Calculated properties

BeZnGe2As4 (I-4) by r²SCAN -> unit-cell volume (Z = 2) 337.9 Å³, volume per atom 21.12 Å³
HfTi2Nb3N6 (hafnium titanium niobium nitride) (C2/m) by GGA-PBEsol -> cell volume V 246.9 Å³, number of atoms in the cell 24
KClF (I4/mmm) by r2SCAN+D4 -> unit cell volume (12 atoms) 258.7 Å³, volume per atom 21.56 Å³
Ga6AlAs7 (gallium aluminum arsenide) (R3m) by PET-OMAD-S (machine-learned potential) -> unit cell volume (hexagonal axes) 955.4 Å³, number of formula units Z 3
K3SbSe3S (R3c) by r2SCAN+rVV10 -> unit cell volume (hexagonal axes, 48 atoms) 1475 Å³
CdMgSTe (P3m1) by PET-MAD-S 1.6 (machine-learned potential) -> unit cell volume (4 atoms) 116.1 Å³, volume per atom 29.02 Å³
SbAsBi6 (R3m) by BLYP+D3(BJ)+SOC -> unit cell volume (hexagonal axes, 24 atoms) 810.8 Å³
RbAg3Se2 (C2/m) by GGA-PBEsol -> cell volume V 573.4 Å³, number of formula units Z 4
bcc arsenic by GGA-PBE -> volume of the conventional unit cell (2 atoms) 38.06 Å³, volume per atom 19.03 Å³
Ti2CoPtSi2 (R3m) by GGA-PBEsol -> cell volume (hexagonal axes) 280.8 Å³, number of formula units Z 3
VNi2Zn intermetallic (P4/mmm) by SCAN -> conventional cell volume (4 atoms) 45.84 Å³
Sr3BrCl5 (Amm2) by GGA-PBEsol -> conventional cell volume (Z = 2) 471.4 Å³
HfHgGa2 (C2/m) by GGA-PBEsol -> cell volume V (Z = 2) 143.2 Å³
CrPtNi6 intermetallic (P4/mmm) by PET-OMat-S (machine-learned potential) -> volume of the conventional unit cell (8 atoms) 92.13 Å³, volume per atom 11.52 Å³
PtCu intermetallic (P4mm) by GGA-PBEsol -> volume of the conventional unit cell 79.32 Å³, number of formula units Z 3
BaBiPO6 (P312) by GGA-PBEsol -> unit cell volume 130.6 Å³, number of formula units Z 1
YIn2Cu3O6 (C2/m) by GGA-PBEsol -> unit cell volume 338.1 Å³, number of atoms in the cell 24
TbDy2Pd intermetallic (Pnma) by GGA-PBEsol -> cell volume 417.9 Å³, number of atoms in the cell 16
WTi3C4 (tungsten titanium carbide) (I4/mmm) by r2SCAN+SOC -> unit cell volume (16 atoms) 161.6 Å³
O1-NiO2 (P-3m1) by LDA -> volume of the unit cell (3 atoms) 27.21 Å³
PdPtGeSi (Pm) by GGA-PBE -> unit cell volume (8 atoms) 128.8 Å³
ScMg2Cu (I4/mmm) by r²SCAN -> conventional cell volume (16 atoms) 312.5 Å³
Sc4NSe3 (Cmmm) by MACE-MPA-0 (machine-learned potential) -> cell volume V 290.1 Å³, number of formula units Z 2
BaRhCoSb2 (barium rhodium cobalt antimonide) (I-4m2) by r²SCAN -> conventional cell volume 241.0 Å³, number of atoms in the cell 10, volume per atom 24.10 Å³